Calculated properties

| Crystal | Space group | Theory | Remark | Result |
|---|---|---|---|---|
| rock-salt indium(II) selenide | - | DFT-PBEsol | - | cell volume 196.7 Å³; number of atoms in the cell 8; volume per atom 24.58 Å³ |
| RbTiBr3 | P6_3/mmc | DFT-r2SCAN | doubtful: it relaxed to a cell whose proportions differ from the given one's by over 8% | cell volume (Z = 2) 309.4 Å³ |
| TiSiCO6 | P2 | MACE-MPA-0 (machine-learned potential) | - | cell volume 122.2 Å³; number of formula units Z 1 |
| β-carborundum | - | DFT-PBE | - | cell volume (Z = 4) 83.90 Å³ |